Computed values

compound & space group & theory & result \\
\hline
hexagonal O$_3$SrTi & P6$_3$/mmc & PBE & volume of the unit cell 380.0 Å³; number of atoms in the cell 30 \\
monoclinic BaCa$_2$SrTe$_4$ & P2/m & r²SCAN+rVV10 & volume of the unit cell (8 atoms) 287.3 Å³ \\